Computed values

crystal, symmetry, theory, remark, result
C8O4Se2, #58, HSE06+D3, doubtful: it relaxed to a cell whose proportions differ from the given one's by over 8%, unit-cell volume 442.9 Å³; number of formula units Z 2; volume per atom 15.82 Å³
Mo4RuPt2Ni, #38, MACE-MPA-0 (machine-learned potential), -, cell volume (Z = 2) 234.4 Å³; volume per atom 14.65 Å³
Ru2VO6, #113, SevenNet-l3i5 (machine-learned potential), -, volume of the unit cell (Z = 2) 192.3 Å³; volume per atom 10.69 Å³
alpha-PbO2-type silicon(IV) oxide, -, mBEEF, -, unit cell volume (Z = 4) 91.41 Å³
PbSnCO, #156, optB88-vdW, -, cell volume (Z = 1) 80.43 Å³; volume per atom 20.11 Å³
BaIr4B4, #86, r2SCAN, -, volume of the unit cell 241.9 Å³; number of formula units Z 2; volume per atom 13.44 Å³
YScAuGa, #215, PBEsol, -, cell volume 327.9 Å³; number of atoms in the cell 16
AlB2As2P, #156, MACE-MPA-0 (machine-learned potential), -, volume of the unit cell (12 atoms) 189.2 Å³
Co6PtPd, #8, r2SCAN, -, unit cell volume 581.3 Å³; number of atoms in the cell 48
Zr2N, #141, PBEsol, -, volume of the conventional unit cell 192.0 Å³; number of formula units Z 4
trigonal elemental selenium, #152, PET-MAD-S 1.6+D3(BJ) (machine-learned potential), -, conventional cell volume 82.43 Å³; number of atoms in the cell 3; volume per atom 27.48 Å³
LaCuAgSi2, #119, r2SCAN, -, conventional cell volume (10 atoms) 184.5 Å³
SnC2O6, #21, SevenNet-0 (machine-learned potential), -, volume of the unit cell (18 atoms) 200.2 Å³
ScTa2B2O, #65, PBE, -, cell volume 138.8 Å³; number of formula units Z 2
SrBi2O6, P-31m, optB86b-vdW, -, conventional cell volume (Z = 1) 145.5 Å³; volume per atom 16.17 Å³
Ag2Ga2Te3Se, #5, r2SCAN+rVV10, -, conventional cell volume 458.4 Å³; number of formula units Z 2
CaBaSn2O6, #123, SevenNet-l3i5+D3(BJ) (machine-learned potential), -, cell volume 138.0 Å³; number of formula units Z 1
Ru2SiP, #123, rev-vdW-DF2, -, unit cell volume 50.81 Å³; number of formula units Z 1
Ga3AlP2As2, Amm2, PET-OMat-S (machine-learned potential), -, unit cell volume 355.9 Å³; number of formula units Z 2
InAl2As3, #156, RPBE, -, unit-cell volume (Z = 1) 156.3 Å³; volume per atom 26.05 Å³
Zr3O, P6222, r2SCAN, -, conventional cell volume (12 atoms) 215.6 Å³
TlNbTeO6, Ima2, r2SCAN, -, volume of the unit cell 549.4 Å³; number of formula units Z 4
β-BaHfP2O8, -, PBEsol, -, unit cell volume 177.4 Å³; number of formula units Z 1
TaMoCo5Pt, #5, r2SCAN, doubtful, unit cell volume (Z = 6) 594.7 Å³; volume per atom 12.39 Å³
Ti2Ga3, #83, PBEsol, -, cell volume V 151.8 Å³; number of formula units Z 2
La2TiPt3Ga4, #115, r2SCAN, -, conventional cell volume 197.8 Å³; number of atoms in the cell 10
C36 NbCo2, P63/mmc, r2SCAN, -, conventional cell volume 296.9 Å³; number of formula units Z 8
ZnSnPBi, I212121, MACE-MPA-0+D3(BJ) (machine-learned potential), doubtful: it relaxed to a cell whose proportions differ from the given one's by over 8%, unit cell volume 439.8 Å³; number of atoms in the cell 16; volume per atom 27.48 Å³
MgCd2PuO6, R3, r2SCAN, -, "unit-cell volume (hexagonal axes, 30 atoms) 379.5 Å³"
AuZn11In, C2/m, r2SCAN, -, cell volume V (Z = 2) 415.7 Å³
Li3As, P63/mmc, PBEsol, -, cell volume (8 atoms) 125.7 Å³
NbO2F, Cc, r2SCAN+rVV10, -, volume of the conventional unit cell (16 atoms) 219.8 Å³